Simulation summary

At the r²SCAN level, stannum indium sulfide (In4SnS8) (R3m) (temperature: 300, doping: 20) shows a complexity factor with 10²⁰ electrons per cm³ at 300 K of 0.7, a ratio of the best axis's peak power factor with electrons at 300 K to the worst axis's at that doping of 1.4, a complexity factor with 10²⁰ holes per cm³ at 300 K of 4.5 and a ratio of the best axis's peak power factor with holes at 300 K to the worst axis's at that doping of 1.4.